Compound & Space group & Method & ε_2 at 0.5 eV excluding the intraband (Drude) term & ε_2 at 0.75 eV excluding the intraband (Drude) term & ε_2 at 1 eV excluding the intraband (Drude) term & ε_2 at 1.25 eV excluding the intraband (Drude) term & ε_2 at 1.5 eV excluding the intraband (Drude) term & ε_2 at 2 eV excluding the intraband (Drude) term \\
\hline
hexagonal Ti4InGaN2 & P-6m2 & r2SCAN & 40 & 33 & 31 & 25 & 23 & 24 \\
Ni6AlB2 & Immm & r2SCAN & 108 & 66 & 49 & 32 & 25 & 22 \\